DFT results

Formula & Space group & Method & Result \\
\hline
I-gold(I) bromide & I4₁/amd & PET-MAD-S 1.6+D3(BJ) (machine-learned potential) & unit cell volume 445.6 Å³; number of formula units Z 8 \\
Cu2O3 & R-3c & r2SCAN+rVV10 & unit cell volume (hexagonal axes) 278.7 Å³; number of formula units Z 6 \\
alpha-zirconium nitride chloride & - & r2SCAN+rVV10 & unit cell volume 117.9 Å³; number of atoms in the cell 6 \\
monoclinic YSc₅N₆ & P2/m & PBEsol & unit cell volume 140.6 Å³; number of atoms in the cell 12; volume per atom 11.71 Å³ \\